Computed values

Task: estimate the r²SCAN result for La₂Ni₃InSn₄ (P-4m2).
Answer: energy above hull 62 meV/atom, cohesive energy 4.27 eV/atom, states at Fermi level 0.43 per eV per atom, unenhanced Sommerfeld coefficient 10.1 mJ/(mol K²), density 7.95 g/cm³ and formation energy with spin-orbit coupling -0.541 eV/atom

Q: What does r²SCAN give for LaNbO4 (I41/a)?
A: The isochoric heat capacity (50 K) is 22.8 J/(mol K), the isochoric heat capacity (100 K) is 56.4 J/(mol K), the isochoric heat capacity (200 K) is 96.0 J/(mol K), the isochoric heat capacity (298 K) is 117.0 J/(mol K), the isochoric heat capacity (600 K) is 139.2 J/(mol K) and the isochoric heat capacity (1000 K) is 145.8 J/(mol K).

Task: estimate the r²SCAN result for Ti₅MoGa₃ (P6₃/mcm).
Answer: energy above hull 52 meV/atom, cohesive energy 4.61 eV/atom, states at Fermi level 0.63 per eV per atom, unenhanced Sommerfeld coefficient 13.32 mJ/(mol K²) and density 6.38 g/cm³

Q: What does r²SCAN give for Sc2Ir5SiB2 (P4/mbm)?
A: The energy above hull is 0.0 meV/atom, the cohesive energy is 7.00 eV/atom, the states at Fermi level is 0.24 per eV per atom, the unenhanced Sommerfeld coefficient is 5.6 mJ/(mol K²), the density is 13.94 g/cm³ and the formation energy with spin-orbit coupling is -0.902 eV/atom.

Q: What does r²SCAN give for Cu₃Zn₂Ga (Cmmm)?
A: The energy above hull is 28 meV/atom, the cohesive energy is 3.01 eV/atom, the states at Fermi level is 0.19 per eV per atom, the unenhanced Sommerfeld coefficient is 2.70 mJ/(mol K²) and the density is 8.56 g/cm³.

Q: What does a learned potential, quasi-harmonic to first order, at constant pressure, without any electrons' part, on a structure that the potential relaxed and DFT didn't give for MgAs₄ (P2₁/c)?
A: The heat capacity at constant pressure at 300 K by a learned potential is 117.0 J/(mol K).

Q: What does r²SCAN give for Pd₆AlBi (P4/mmm)?
A: The energy above hull is 4 meV/atom, the cohesive energy is 4.25 eV/atom, the states at Fermi level is 0.23 per eV per atom, the unenhanced Sommerfeld coefficient is 4.24 mJ/(mol K²), the density is 11.47 g/cm³ and the formation energy with spin-orbit coupling is -0.413 eV/atom.

Task: estimate the r²SCAN result for Nb₃W₃Mo₂ (Immm).
Answer: energy above hull 15 meV/atom, cohesive energy 6.89 eV/atom, states at Fermi level 0.46 per eV per atom, unenhanced Sommerfeld coefficient 8.64 mJ/(mol K²), density 12.88 g/cm³ and formation energy with spin-orbit coupling -0.075 eV/atom

Q: What does r²SCAN+rVV10, quasi-harmonic to first order, at constant pressure, with the electrons' part, if any give for MgCd₂ZnTe₄ (I-4)?
A: The heat capacity at constant pressure at 300 K by r2SCAN is 192.8 J/(mol K).

Task: estimate the PBEsol+DMFT result for SrFeRhP₂ (I-4m2).
Answer: electronic heat capacity coefficient γ 6.250 mJ/(mol K²)

Q: What does r²SCAN give for BiIn₂SbO₈ (Cmmm)?
A: The vibrational entropy (50 K) is 16 J/(mol K), the vibrational entropy (100 K) is 62 J/(mol K), the vibrational entropy (200 K) is 160 J/(mol K), the vibrational entropy (298 K) is 241 J/(mol K), the vibrational entropy (600 K) is 421 J/(mol K) and the vibrational entropy (1000 K) is 568 J/(mol K).

Q: What does r²SCAN give for Sc₄PdCu₂Ga (R-3m)?
A: The energy above hull is 1 meV/atom, the cohesive energy is 4.40 eV/atom, the states at Fermi level is 0.71 per eV per atom, the unenhanced Sommerfeld coefficient is 13.36 mJ/(mol K²) and the density is 5.68 g/cm³.

Q: What does r²SCAN give for YNi8Si3 (C2/c)?
A: The energy above hull is 2 meV/atom, the cohesive energy is 5.18 eV/atom, the states at Fermi level is 0.68 per eV per atom, the unenhanced Sommerfeld coefficient is 19.3 mJ/(mol K²) and the density is 7.42 g/cm³.

Task: estimate the r²SCAN result for MoPd₃Pt₄ (I4/mmm).
Answer: energy above hull 21 meV/atom, cohesive energy 5.25 eV/atom, states at Fermi level 0.85 per eV per atom, unenhanced Sommerfeld coefficient 16.08 mJ/(mol K²), density 16.42 g/cm³ and formation energy with spin-orbit coupling -0.161 eV/atom

Q: What does r²SCAN give for Fe₂Rh₆Ir (C2/m)?
A: The energy above hull is 73 meV/atom, the cohesive energy is 5.50 eV/atom, the states at Fermi level is 1.05 per eV per atom, the unenhanced Sommerfeld coefficient is 22.23 mJ/(mol K²), the density is 12.54 g/cm³ and the formation energy with spin-orbit coupling is -0.052 eV/atom.

Task: estimate the PET-MAD, harmonic, on a structure that the potential relaxed and DFT didn't result for BaAlSn₃ (I4mm).
Answer: ratio of the lowest phonon gap's upper edge to its lower (1 if there is no gap) by a learned potential 1.4, zero-point energy by a learned potential 19.0 meV per atom and vibrational entropy at 298 K by a learned potential 240.0 J/(mol K)